{"compound": "IrFeMn2", "space_group": "I4/mmm", "method": "r2SCAN + SOC", "m_orb(Mn) for M ∥ a [Bohr magnetons]": 0.041, "m_orb(Fe) for M ∥ a [Bohr magnetons]": 0.060, "iron orbital moment m_orb for S ∥ c [Bohr magnetons]": 0.067, "iridium orbital moment m_orb for S ∥ c [Bohr magnetons]": 0.002}